With rVV10, we obtain for MnGeCl4 (No. 12) (remark: without LO-TO splitting) a highest phonon wavenumber at q = 0 (without LO–TO splitting) of 228 1/cm.
With r2SCAN, we obtain for Sr2Pd6Si (No. 166) a principal component of the electric field gradient at the strontium site of 0.24 ×10²¹ V/m², an EFG asymmetry parameter η at the Sr site of 0.00, a size of the Sr NMR quadrupolar coupling C_Q of 1.79 MHz, a maximum strontium nuclear quadrupole resonance (NQR) frequency of 0.298 MHz, a principal component of the electric field gradient at the palladium site of -8.46 ×10²¹ V/m² and an EFG asymmetry parameter η at the Pd site of 0.04.
Calculations on BaFeCr2O8 (C2/m) with r²SCAN+U yield a mean atomic volume of 15 Å³ per atom.
With r2SCAN, we obtain for Ag2PHSe4 (No. 1) a mean atomic volume of 23 Å³ per atom.
Calculations on holes in Sb2SeS2 (C2/m) with r²SCAN + SOC (remark: The undoped crystal's own electrons and holes change the coefficient by 10 μV/K or more up to 10¹⁸ per cm³ at 900 K, and the second set's often at heavier doping and lower temperature too. Those values hang on the gap, and on giving electrons and holes the same relaxation time. r2SCAN usually makes a gap too narrow. HSE06 gives these bands a gap of 1.36 eV) yield a thermopower at 600 K for a doping level of 1e+18 cm⁻³ of 640 μV K⁻¹, a thermopower at 600 K for a doping level of 1e+19 cm⁻³ of 443 μV K⁻¹, a thermopower at 600 K for a doping level of 1e+20 cm⁻³ of 256 μV K⁻¹ and a thermopower at 600 K for a doping level of 1e+21 cm⁻³ of 112 μV K⁻¹.
With a learned potential, on a structure that the potential relaxed and DFT didn't, we obtain for Tl2TaPN4 (No. 82) a V_MLIP (MLIP-relaxed geometry, not DFT-relaxed) of 16.05 Å³ per atom, an E_f (MLIP energy and geometry, not DFT-relaxed) of -0.334 eV atom⁻¹ and a ML-potential decomposition energy (negative if stable, structure relaxed by the potential and not by DFT) of 162 meV/atom.
With r2SCAN, we obtain for the (10-10) surface of eta-TiNi3 (P63/mmc) (ending in TiNi over 4 Ni and, on the other side, ending in 2 Ni over Ti2Ni2) a surface energy γ̄ (mean of top and bottom surfaces) of 2.65 J/m2 and an average of the principal surface stresses (mean of both faces, tension positive) of 2.2 N/m.
With PBEsol+DMFT, we obtain for TaTi2O6 (P-31m) (P-31m order with 67% unlike pairs) a max. long-lived d moment (PM state) of 0.289 μB, a maximum instantaneous local moment of a d shell of 1.242 μB and a mass enhancement m*/m of 1.474.
With r2SCAN, we obtain for Cu3Sn2Si3P6 (No. 217) a bulk modulus K of 82 GPa.
With r2SCAN, we obtain for LiCaP (Pnma) a total magnetic moment per atom of 0.0 μB per atom.
Calculations on B3 magnesium monosulfide with HSE06 yield a calculated VBM–CBM gap of 4.5 eV.
With r²SCAN+rVV10, we obtain for CsYTe2 (No. 166) a mean atomic volume of 39 Å³ per atom.
With AK13, we obtain for a Ni substitutional on Si in Ag2ZnSiO4 (No. 7) (1 out of 4) a calculated largest energy gap near the Fermi level of 0.843 eV and a calculated electronic gap between occupied and empty levels of 0.127 eV.
Calculations on Mo0.25W0.75S2 on ZrSe2 with HSE06 with r²SCAN's spin-orbit shift yield a calculated bandgap of ZrSe2 of 1.08 eV and a calculated bandgap of Mo0.25W0.75S2 of 2.05 eV.
With r²SCAN+rVV10 shifted to the HSE06 gap, we obtain for C18H14Cl2N2O2 (No. 2) a static index of refraction (electronic only) of 1.82, an ε_inf of 3.30, a real refractive index (589 nm) of 1.87, a birefringence Δn at long wavelengths of 0.307, a birefringence at 589 nm of 0.348 and an Abbe number V_d of 20.
With r2SCAN, we obtain for AgZn4Ga5 (No. 12) a partial DOS of Ag 4d states at E_F per eV and Ag atom of 0.048, a partial DOS of Zn 3d states at E_F per eV and Zn atom of 0.011, a partial DOS of Ga 4s states at E_F per eV and Ga atom of 0.093 and a partial DOS of Ga 4p states at E_F per eV and Ga atom of 0.35.
Calculations on a Ti substitutional on Mg in melt-quenched amorphous Al0.2857Mg0.1429O0.5714 (mean across sites) with HSE06 (remark: this method missed its lab check; a learned potential made the glass; only 1 of 6 sites gave a value) yield a -1 → 0 charge transition level above the valence band top, atoms fixed in the relaxed structure of charge state -1 of 2.87 eV and an unrelaxed charge transition level, energy below E_CBM, -1 → 0 in the -1 geometry of 2.27 eV.
Calculations on the PdTe2/AlGaN2 (0001) contact with r2SCAN yield an interfacial energy of 1.54 J/m2.
With r²SCAN with HSE06 band edges, we obtain for As on Se's site in AgCu2PSe4 (I-42m) (in the growth that favours it most) an E_form at the VBM (q = +1) of 1.78 eV, an E_form at the VBM (q = 0) of 1.02 eV and an E_form at the VBM (q = -1) of 1.76 eV.
With r2SCAN, we obtain for Ba2GdTaO6 (C2/m) a width of the fully spin-polarized energy window below the VBM of 0.17 eV and a conduction band edge splitting ΔE_c between spin channels of 0.23 eV.
With HISS, we obtain for ordered Sr0.5Ca0.5AuGa (No. 164) a minimum optical phonon frequency ω_min at the Γ point (imaginary modes negative) of 59.24 1/cm.
With HSE06+D3(BJ), we obtain for hafnium(IV) selenide (No. 205) a mean atomic volume of 23 Å³ per atom.
With r2SCAN, we obtain for ErPdAl (No. 62) a phonon energy ħω below which 50% of the resistivity ρ(77 K) arises of 10 meV.
With r²SCAN shifted to the HSE06 gap, we obtain for PuPoO4 (I41/amd) a static index of refraction (electronic only) of 2.43, an ε_inf of 5.89, a real refractive index (589 nm) of 2.52, a birefringence Δn at long wavelengths of 0.025, a birefringence at 589 nm of 0.027 and an Abbe number V_d of 18.